DFT results

Ba$_{2}$Sn$_{3}$O$_{8}$ (C2/m)
functional: r²SCAN
volume per atom: 16 A^3/atom

Tl$_{2}$Ba$_{2}$Mg$_{11}$Sb$_{2}$F$_{34}$ (P-1)
functional: r²SCAN
volume per atom: 13 A^3/atom

NbMoS4 (P-3m1)
functional: GFN1-xTB (tight binding)
remark: doubtful: it relaxed to a cell whose proportions differ from the given one's by over 8%
volume per atom: 17 A^3/atom

Rb$_{2}$AgVSe$_{4}$ (Fddd)
functional: r2SCAN+rVV10
volume per atom: 43 A^3/atom

Ca3N2 (P-3m1), -1.2% biaxial strain in the (10-10) plane
functional: SOGGA
volume per atom: 17 A^3/atom

Pb$_{4}$MgS$_{5}$ (R-3m)
functional: r2SCAN+rVV10
volume per atom: 24 A^3/atom

Ti$_{2}$SnN (P6$_{3}$/mmc), biaxially strained by -2% in the (0001) plane
functional: r²SCAN
volume per atom: 14 A^3/atom

Zr$_{6}$TaN$_{7}$ (R-3)
functional: r²SCAN
volume per atom: 12 A^3/atom

TiVC$_{2}$ (R-3m)
functional: r²SCAN
volume per atom: 9 A^3/atom

SnP (I4/mmm)
functional: r²SCAN
volume per atom: 23 A^3/atom

Au$_{4}$Pt$_{3}$ (Imm2)
functional: GGA-PBEsol
volume per atom: 16 A^3/atom

Zr3Pd4Bi2Sb2 (I-42m)
functional: r²SCAN
volume per atom: 24 A^3/atom